- C4NbSi3 (P3m1, no. 156): PBEsol+DMFT largest lasting moment of a d shell in the paramagnet 0.136 μB, largest instantaneous moment of a d shell 1.629 μB, mass enhancement of the quasiparticles 1.071
- Ge5Si3 (R3m): r2SCAN energy of formation 0.01 eV/atom
- KCdGeAs2 (P-1), (100) surface: r²SCAN+rVV10 surface energy 0.37 J/m2
- BeTe(001)–MgY interface: r²SCAN with HSE06 band edges (remark: this method failed its lab check) electron barrier 0.79 eV, hole barrier 1.62 eV
- BiMn2Se4 (Cmcm, no. 63): r²SCAN+SOC spin magnetisation 0.66 T
- CoO16P4V3 (P1, no. 1): r²SCAN+U bulk over shear modulus 1.06, longitudinal sound speed 5.87 km/s, transverse sound speed 3.79 km/s, mean sound speed 4.16 km/s, Debye temperature 551 K, minimum lattice thermal conductivity 1.5 W/(m K)
- Fm-3m SrSe(100) deposited on P-4m2 InGaSb2(100) [zincblende (110)], coincidence cell 2: r²SCAN+rVV10 with HSE06 band edges valence offset (film less substrate) -1.47 eV, conduction offset (film less substrate) 1.35 eV
- Ca3Fe4Ge4 (I-43m, no. 217): r2SCAN plasma frequency 1.18 eV, rms Fermi velocity 1.23 ×10⁵ m/s, resistivity times mean free path 48.6 ×10⁻¹⁶ Ω m²
- Si24B47N29 glass (ρ = 2.443 g/cm³): r²SCAN+rVV10 (remark: a learned potential made the glass) Young's modulus 186.550 GPa, mean coordination 3.864, mean bond length 1.779 Å, formation energy -0.345 eV/atom, pressure 0.373 GPa
- Ge2MgPt2Y (P-3m1, no. 164): r2SCAN field gradient Vzz (Y) -1.00 ×10²¹ V/m², field gradient's asymmetry (Y) 0.00, field gradient Vzz (Mg) 0.64 ×10²¹ V/m², field gradient's asymmetry (Mg) 0.00, quadrupole coupling size (Mg) 3.08 MHz, highest NQR line (Mg) 0.925 MHz
- In2LaNi2 (C2/m, no. 12): r2SCAN density 7.86 g/cm³, energy above competing phases -5 meV/atom, cohesive energy 4.06 eV/atom, states at Fermi level 0.56 per eV per atom
- KCd3Cl7·4H2O (P21/m, no. 11): r²SCAN+rVV10 energy of formation -1.33 eV/atom
- GeOY2 (I-42d, no. 122): HSE06 theoretical least direct gap 0.79 eV
- GePdPt (F-43m, no. 216): r2SCAN volume 16.5 Å³/atom
- NaVIO6 (P312): r2SCAN mean Bader basin volume (Na) 9.0 Å³, mean Bader basin volume (V) 6.9 Å³, mean Bader basin volume (I) 8.8 Å³, mean Bader basin volume (O) 15.1 Å³
- La2Ir3ZnSn4 (P-4m2): r2SCAN permittivity at 633 nm (ε1) -1.3, permittivity at 633 nm (ε2) 14